Q: What does r2SCAN shifted to the HSE06 gap give for CaCl2F2Sr (P4/nmm)?
A: The n∞ is 1.69, the electronic dielectric constant is 2.84, the RI at 589 nm is 1.70, the long-wavelength birefringence is 0.018, the optical birefringence at 589 nm is 0.019 and the Abbe value is 58.

Task: estimate the r2SCAN+rVV10 shifted to the HSE06 gap result for Cl8CuHg2Rb3 (P-3m1).
Answer: n∞ 1.98, electronic dielectric constant 3.91, RI at 589 nm 2.27, long-wavelength birefringence 0.008, optical birefringence at 589 nm 0.136 and direct absorption edge (α = 1 μm⁻¹) 1.86 eV

Task: estimate the r2SCAN+U+rVV10 shifted to the HSE06 gap result for Mn2(TeO3)Br2 (P21/m).
Answer: n∞ 2.06, electronic dielectric constant 4.25, RI at 589 nm 2.13, long-wavelength birefringence 0.186, optical birefringence at 589 nm 0.219 and Abbe value 21

Task: estimate the r2SCAN+rVV10 shifted to the HSE06 gap result for In2P4Sr3 (C2/c).
Answer: n∞ 2.88, electronic dielectric constant 8.27, RI at 589 nm 3.35, long-wavelength birefringence 0.182, optical birefringence at 589 nm 0.301 and direct absorption edge (α = 1 μm⁻¹) 2.19 eV